First-principles data

When monoclinic NbMoNi<sub>4</sub>Si<sub>6</sub> (Pm) is calculated with MACE-MPA-0 (machine-learned potential) (remark: doubtful: it relaxed to a cell whose proportions differ from the given one's by over 8%), the volume of the conventional unit cell (Z = 1) is 166.6 Å³ and the volume per atom is 13.89 Å³.
When monoclinic Ca<sub>2</sub>ZrSnP<sub>4</sub> (P2/m) is calculated with GAM, the volume of the unit cell is 176.8 Å³ and the number of atoms in the cell is 8.
When orthorhombic LaPdZn<sub>2</sub>Al (Imm2) is calculated with MACE-MPA-0 (machine-learned potential), the unit cell volume is 200.2 Å³, the number of formula units Z is 2 and the volume per atom is 20.02 Å³.
We ran r²SCAN on orthorhombic CaMgPd (Pnma) and found that its cell volume V (Z = 4) is 268.2 Å³ and its volume per atom is 22.35 Å³.
We ran LDA on trigonal MgCd<sub>2</sub>Te<sub>3</sub> (P3m1) and found that its volume of the unit cell is 194.6 Å³ and its number of atoms in the cell is 6.
We ran r2SCAN+rVV10 on trigonal CaC<sub>3</sub>Cl<sub>2</sub> (P-3m1) and found that its conventional cell volume (Z = 2) is 226.3 Å³ and its volume per atom is 18.86 Å³.
When B2 RuGa is calculated with r2SCAN-L, the unit cell volume (2 atoms) is 27.48 Å³.
When CuRuO3 (C2) is calculated with r²SCAN, the cell volume is 208.2 Å³ and the number of atoms in the cell is 20.
When cubic PbPd<sub>3</sub>O<sub>4</sub> (Pm-3n) is calculated with PBE, the unit cell volume (Z = 2) is 209.9 Å³ and the volume per atom is 13.12 Å³.
When K4SnPb3Br12 (I4/m) is calculated with HSE06, the volume of the conventional unit cell (Z = 2) is 1542 Å³.
When PtAl2Br8 (C2/m) is calculated with r2SCAN+rVV10, the unit cell volume is 688.6 Å³ and the number of formula units Z is 2.
When cubic FrTaN<sub>2</sub> (Fd-3m) is calculated with r²SCAN, the unit cell volume (32 atoms) is 708.2 Å³ and the volume per atom is 22.13 Å³.
When monoclinic IrS<sub>2</sub> (C2/m) is calculated with r²SCAN, the unit cell volume is 305.8 Å³ and the number of atoms in the cell is 18.
When ZnBiAsSe (R3m) is calculated with r²SCAN, the cell volume (hexagonal axes, 12 atoms) is 356.1 Å³.
When orthorhombic BiNi<sub>3</sub>O<sub>6</sub> (P2<sub>1</sub>2<sub>1</sub>2<sub>1</sub>) is calculated with r2SCAN+U+rVV10, the unit cell volume is 836.0 Å³ and the number of formula units Z is 8.
We ran r²SCAN on Zr3GeO8 (I-42m) and found that its conventional cell volume is 264.4 Å³ and its number of atoms in the cell is 24.
We ran r²SCAN on tetragonal Rb<sub>4</sub>BaOF<sub>4</sub> (I4/m) and found that its cell volume (20 atoms) is 643.4 Å³ and its volume per atom is 32.17 Å³.
When trigonal W<sub>2</sub>Ag (P-3m1) is calculated with PBE, the unit cell volume (Z = 1) is 49.46 Å³.
We ran SevenNet-0 (machine-learned potential) on tetragonal Li<sub>3</sub>BiO<sub>4</sub> (I4/mmm) and found that its cell volume V (Z = 2) is 167.9 Å³.
We ran SevenNet-l3i5 (machine-learned potential) on orthorhombic ordered Zn<sub>0.75</sub>Hg<sub>0.25</sub>Se (Pmm2) and found that its conventional cell volume is 202.5 Å³ and its number of atoms in the cell is 8.
We ran r²SCAN on rhombohedral Sc<sub>4</sub>Pd<sub>3</sub>Au (R-3m) and found that its unit cell volume (hexagonal axes, 24 atoms) is 438.7 Å³.
When monoclinic Ge<sub>2</sub>SSe (P2<sub>1</sub>/m) is calculated with rev-vdW-DF2, the cell volume is 177.5 Å³ and the number of formula units Z is 2.
We ran PET-OMat-S (machine-learned potential) on tetragonal Bi<sub>2</sub>O<sub>2</sub>Se (I4/mmm) and found that its volume of the unit cell is 190.6 Å³, its number of atoms in the cell is 10 and its volume per atom is 19.06 Å³.
We ran PBEsol on trigonal Zn<sub>6</sub>S<sub>5</sub>Se (P3m1) and found that its volume of the conventional unit cell is 236.9 Å³ and its number of atoms in the cell is 12.
When orthorhombic MnCoPd<sub>3</sub>Pt<sub>3</sub> (Pmm2) is calculated with PBE, the volume of the conventional unit cell (Z = 1) is 118.6 Å³ and the volume per atom is 14.82 Å³.
When monoclinic C<sub>10</sub>H<sub>8</sub>F<sub>6</sub>N<sub>8</sub>O (Cc) is calculated with r2SCAN+rVV10, the unit cell volume is 1307 Å³ and the number of atoms in the cell is 132.
We ran PBEsol on CsAuCl6 (R-3) and found that its conventional cell volume (hexagonal axes, 24 atoms) is 679.0 Å³.
We ran rev-vdW-DF2 on R-Nb<sub>2</sub>O<sub>5</sub> and found that its volume of the unit cell is 197.5 Å³ and its number of atoms in the cell is 14.
When trigonal RaCd<sub>2</sub>As<sub>2</sub> (P-3m1) is calculated with HSE06, the unit-cell volume (5 atoms) is 144.0 Å³.
We ran MACE-MPA-0 (machine-learned potential) on tetragonal Mn<sub>3</sub>Pt (P4mm) (remark: not the ground state; doubtful) and found that its unit cell volume is 53.91 Å³, its number of formula units Z is 1 and its volume per atom is 13.48 Å³.
We ran PBEsol on trigonal Si<sub>2</sub>CGe (P3m1) and found that its unit cell volume is 60.28 Å³, its number of formula units Z is 1 and its volume per atom is 15.07 Å³.
We ran r²SCAN on YMoRu (Imma) and found that its volume of the conventional unit cell is 223.8 Å³, its number of atoms in the cell is 12 and its volume per atom is 18.65 Å³.